First-principles data

crystal, space group, case, theory, result
In6P4SbAs, "C222, no. 21", -, r2SCAN meta-GGA, atomic volume 27.6 A^3/atom
Al8Si, I4/mmm, -, r2SCAN meta-GGA, ⟨V_Bader⟩(Al) 14.7 Å³; ⟨V_Bader⟩(Si) 22.9 Å³
Hf2FePtSb2, I-42d, -, r2SCAN meta-GGA, r2SCAN gap without SOC 1.30 eV
Ga4SnSb2Te, "I-42m, no. 121", conduction electrons, HSE06 + SOC, Seebeck coefficient at 900 K and a carrier concentration of 1e+18 cm⁻³ -461 uV/K; Seebeck coefficient at 900 K and a carrier concentration of 1e+19 cm⁻³ -333 uV/K; Seebeck coefficient at 900 K and a carrier concentration of 1e+20 cm⁻³ -190 uV/K